BaMgPt (space group Pnma) / r²SCAN / Im ε_inter at ħω = 3 eV: 9.6 / Im ε_inter at ħω = 5 eV: 4.3
ScNi4Sn (space group F-43m) / r²SCAN / Im ε_inter at ħω = 3 eV: 17 / Im ε_inter at ħω = 5 eV: 9.0
SrLaIr2Ge4 (space group Amm2) / r²SCAN / Im ε_inter at ħω = 0.5 eV: 47 / Im ε_inter at ħω = 0.75 eV: 33 / Im ε_inter at ħω = 1 eV: 26 / Im ε_inter at ħω = 1.25 eV: 23 / Im ε_inter at ħω = 1.5 eV: 18 / Im ε_inter at ħω = 2 eV: 14
BaAu9Bi2 (space group R-3m) / r²SCAN / Im ε_inter at ħω = 3 eV: 16 / Im ε_inter at ħω = 5 eV: 5.9
CaMgAu4 (space group C2/m) / r²SCAN / Im ε_inter at ħω = 0.5 eV: 42 / Im ε_inter at ħω = 0.75 eV: 32 / Im ε_inter at ħω = 1 eV: 24 / Im ε_inter at ħω = 1.25 eV: 18 / Im ε_inter at ħω = 1.5 eV: 17 / Im ε_inter at ħω = 2 eV: 18
Y8GeP3Te4 (space group R-3m) / r²SCAN+rVV10 / Im ε_inter at ħω = 0.5 eV: 2.0 / Im ε_inter at ħω = 0.75 eV: 1.0 / Im ε_inter at ħω = 1 eV: 0.94 / Im ε_inter at ħω = 1.25 eV: 0.82 / Im ε_inter at ħω = 1.5 eV: 5.3 / Im ε_inter at ħω = 2 eV: 7.0
V2Co9Ni (space group P4/mmm) / r²SCAN / Im ε_inter at ħω = 3 eV: 26 / Im ε_inter at ħω = 5 eV: 5.2
YMg11Al (space group C2/m) / r²SCAN / Im ε_inter at ħω = 3 eV: 6.3 / Im ε_inter at ħω = 5 eV: 1.3
rock-salt VN (space group Fm-3m) / r²SCAN / Im ε_inter at ħω = 0.5 eV: 27 / Im ε_inter at ħω = 0.75 eV: 24 / Im ε_inter at ħω = 1 eV: 21 / Im ε_inter at ħω = 1.25 eV: 20 / Im ε_inter at ħω = 1.5 eV: 11 / Im ε_inter at ħω = 2 eV: 10
MgTiRuIr (space group F-43m) / r²SCAN / Im ε_inter at ħω = 0.5 eV: 84 / Im ε_inter at ħω = 0.75 eV: 30 / Im ε_inter at ħω = 1 eV: 6.0 / Im ε_inter at ħω = 1.25 eV: 14 / Im ε_inter at ħω = 1.5 eV: 13 / Im ε_inter at ħω = 2 eV: 20
Sr3Ru2Sn7 (space group Cmmm) / r²SCAN / Im ε_inter at ħω = 0.5 eV: 62 / Im ε_inter at ħω = 0.75 eV: 40 / Im ε_inter at ħω = 1 eV: 38 / Im ε_inter at ħω = 1.25 eV: 27 / Im ε_inter at ħω = 1.5 eV: 20 / Im ε_inter at ħω = 2 eV: 11
Zr6Ru5Al7 (space group P63/mcm) / r²SCAN / Im ε_inter at ħω = 3 eV: 16 / Im ε_inter at ħω = 5 eV: 8.6
Ca2PtAl3 (space group P63/mmc) / r²SCAN / Im ε_inter at ħω = 0.5 eV: 19 / Im ε_inter at ħω = 0.75 eV: 19 / Im ε_inter at ħω = 1 eV: 26 / Im ε_inter at ħω = 1.25 eV: 27 / Im ε_inter at ħω = 1.5 eV: 27 / Im ε_inter at ħω = 2 eV: 20
SrRhGa11 (space group C2/m) / r²SCAN / Im ε_inter at ħω = 3 eV: 17 / Im ε_inter at ħω = 5 eV: 5.1
Zr5SnSb2 (space group I4/mcm) / r²SCAN / Im ε_inter at ħω = 3 eV: 12 / Im ε_inter at ħω = 5 eV: 10
Sr3Rh4Ga2 (space group C2/m) / r²SCAN / Im ε_inter at ħω = 0.5 eV: 50 / Im ε_inter at ħω = 0.75 eV: 29 / Im ε_inter at ħω = 1 eV: 27 / Im ε_inter at ħω = 1.25 eV: 22 / Im ε_inter at ħω = 1.5 eV: 19 / Im ε_inter at ħω = 2 eV: 14